crystal; symmetry; functional; result
Fe7Ir; I4/mmm, #139; DFT-PBEsol; cell volume (Z = 2) 184.8 Å³
CdSiF6; R-3; SevenNet-0 (machine-learned potential); "unit cell volume (hexagonal axes, Z = 3) 326.9 Å³; volume per atom 13.62 Å³"
Bi2Se2IBr; Pm, #6; MACE-MPA-0+D3(BJ) (machine-learned potential); "unit cell volume 198.4 Å³; number of formula units Z 1"
ScTiTaO6; P-31c, #163; DFT-PBEsol; "unit-cell volume (Z = 2) 203.6 Å³; volume per atom 11.31 Å³"
LaPtSbO6; P312, #149; DFT-r2SCAN; unit cell volume (Z = 1) 125.5 Å³
LaIn3; Pm-3m, #221; optB86b-vdW; unit cell volume (Z = 1) 106.9 Å³
Ba4SiGe; R-3m, #166; DFT-PBEsol; "cell volume (hexagonal axes) 723.2 Å³; number of formula units Z 3"
SrRh2Ga2; Fddd; DFT-PBEsol; "cell volume 795.2 Å³; number of atoms in the cell 40"
Hf3ZrN; Pm-3m, #221; DFT-PBEsol; unit cell volume (5 atoms) 89.23 Å³
SrFe2OS2; Pmmn, #59; r2SCAN+rVV10; volume of the conventional unit cell (12 atoms) 220.8 Å³
SrHgBr3; R3c, #161; vdW-DF-C09; "conventional cell volume (hexagonal axes) 1016 Å³; number of formula units Z 6"
Hf2TiSiO8; Cmm2, #35; DFT-r2SCAN; "volume of the conventional unit cell 256.4 Å³; number of atoms in the cell 24"
KLaHf2Se6; P4/mmm, #123; revPBE; "unit cell volume 288.4 Å³; number of atoms in the cell 10"
GaIn5N6; Amm2, #38; PET-MAD-S 1.6 (machine-learned potential); "cell volume 339.6 Å³; number of formula units Z 2; volume per atom 14.15 Å³"
In3GaP2Sb2; Amm2, #38; PET-MAD-S 1.6+D3(BJ) (machine-learned potential); "conventional cell volume 450.8 Å³; number of atoms in the cell 16; volume per atom 28.18 Å³"
CuBe3AlO5; R3m, #160; r2SCAN+U; "unit-cell volume (hexagonal axes) 240.3 Å³; number of formula units Z 3"
TaZnAl2; P4/mmm; DFT-r2SCAN; unit cell volume (Z = 1) 60.96 Å³
HfWTe8; P422; RPBE; "unit cell volume (Z = 1) 318.7 Å³; volume per atom 31.87 Å³"
BaSr3Pd; Pm-3m, #221; PET-OMAD-S (machine-learned potential); "volume of the conventional unit cell 218.7 Å³; number of atoms in the cell 5; volume per atom 43.73 Å³"
Ti2CoCu; P4/nmm; PET-OMat-S (machine-learned potential); unit-cell volume (Z = 2) 110.9 Å³
LaVI5O16; P21/c; PBE+D3; "unit cell volume (Z = 4) 1414 Å³; volume per atom 15.37 Å³"
Li7Sn3; P21/m, #11; DFT-r2SCAN; conventional cell volume (Z = 2) 364.0 Å³
CuGaTeI; P3m1, #156; r2SCAN+rVV10; "volume of the conventional unit cell 227.4 Å³; number of formula units Z 2"
Ba3Cu4Sb4; C2/m, #12; PET-MAD-S 1.6 (machine-learned potential); "unit cell volume 588.9 Å³; number of formula units Z 2"